Calculated properties

* CaAg₂GeS₃Se (P2₁, no. 4): r²SCAN volume of the conventional unit cell 381.8 Å³, number of atoms in the cell 16
* NiSnBi (R3̄m, no. 166): r2SCAN+D3(BJ) volume of the conventional unit cell (hexagonal axes, Z = 6) 408.8 Å³
* wurtzite InN: TPSS volume of the conventional unit cell (Z = 2) 63.99 Å³
* Mo₂O₅ (Pnna, no. 52): r2SCAN+U volume of the conventional unit cell 1094 Å³, number of formula units Z 8, volume per atom 19.53 Å³